DFT results

Al4N3P (P-6m2)
functional: PBE+D3(BJ)
unit cell volume (8 atoms): 137.5 Å³

Hf3Pd2In3 (P-62m)
functional: r2SCAN
volume of the conventional unit cell: 159.4 Å³
number of formula units Z: 1

Ba4B11O20F (Cmc21)
functional: BEEF-vdW
conventional cell volume (Z = 4): 1820 Å³

InGa3As2Sb2 (R3m)
functional: LDA
cell volume (hexagonal axes): 632.5 Å³
number of formula units Z: 3

Y2InSe (Cmcm)
functional: r2SCAN+rVV10
unit cell volume (Z = 4): 411.7 Å³

Y3CoGe7 (Amm2)
functional: r2SCAN
cell volume (Z = 2): 425.5 Å³

Rb2NaGaI4 (P2/m)
functional: PET-MAD-S 1.6 (machine-learned potential)
cell volume V (Z = 1): 335.0 Å³

Fe2CoNi (P4/mmm)
functional: LDA
unit-cell volume: 42.27 Å³
number of atoms in the cell: 4

TlSnCl3 (Pnma)
functional: r2SCAN+rVV10
conventional cell volume (20 atoms): 559.8 Å³

Pb2Cd3SnS6 (P3m1)
functional: M06-SX
volume of the conventional unit cell (12 atoms): 276.9 Å³

ZrSnGe2O8 (C222)
functional: PBEsol
conventional cell volume (Z = 2): 296.3 Å³

NaLaO2 (R-3m)
functional: LDA
volume of the unit cell (hexagonal axes): 183.6 Å³
number of atoms in the cell: 12

MgSn2ZnO4 (Pmmm)
functional: MACE-MPA-0 (machine-learned potential)
unit cell volume (8 atoms): 109.8 Å³
volume per atom: 13.72 Å³

ordered Al0.5In0.5N (P4/mmm)
functional: PBEsol
volume of the conventional unit cell: 42.90 Å³
number of atoms in the cell: 4
volume per atom: 10.72 Å³

PdPtSbPb (P3m1)
functional: PET-MAD-S 1.6 (machine-learned potential)
unit cell volume: 86.05 Å³
number of formula units Z: 1

BiTaO4 (C2/c)
functional: PW91
cell volume (Z = 4): 325.7 Å³

Cd6SSeTe4 (P3m1)
functional: r2SCAN
conventional cell volume: 390.2 Å³
number of atoms in the cell: 12
volume per atom: 32.52 Å³

PbTi2SnO6 (Amm2)
functional: SevenNet-l3i5 (machine-learned potential)
unit-cell volume: 286.6 Å³
number of atoms in the cell: 20

Pb3ZnSSe3 (Amm2)
functional: WC
unit cell volume: 426.4 Å³
number of atoms in the cell: 16

BaSrHgAs2 (P3m1)
functional: PBEsol
cell volume V: 148.9 Å³
number of atoms in the cell: 5
volume per atom: 29.77 Å³

alpha-Al2O3 (R-3c)
functional: LDA
unit cell volume (hexagonal axes): 249.2 Å³
number of formula units Z: 6
volume per atom: 8.305 Å³

Ni4Pd (I4/mmm)
functional: r2SCAN+rVV10
unit cell volume: 113.7 Å³
number of atoms in the cell: 10

SiCO4 (Cmmm)
functional: rev-vdW-DF2
unit cell volume: 90.96 Å³
number of formula units Z: 2

Zr6RuInSi (P-6)
functional: PBEsol
cell volume V: 181.6 Å³
number of formula units Z: 1

C10H16B2Cl6P2 (Cmc21)
functional: r2SCAN+rVV10
unit cell volume: 1858 Å³
number of formula units Z: 4

Fe2Pd8Au (C2/m)
functional: r2SCAN
unit cell volume: 326.0 Å³
number of formula units Z: 2
volume per atom: 14.82 Å³

bcc Ta
functional: LDA
unit-cell volume (2 atoms): 34.35 Å³

ZrFe3Ge2 (P63/mmc)
functional: r2SCAN
unit cell volume (Z = 2): 175.1 Å³

Rb3W2O8 (P-1)
functional: r2SCAN
unit cell volume (26 atoms): 477.9 Å³

Ni3CuAl2 (P4/mmm)
functional: LDA
unit cell volume (Z = 1): 66.17 Å³

Pt4Ag (C2/m)
functional: EAM (force field)
unit cell volume (Z = 2): 150.7 Å³
volume per atom: 15.07 Å³

half-Heusler ScAuSn
functional: PBE
conventional cell volume: 276.2 Å³
number of atoms in the cell: 12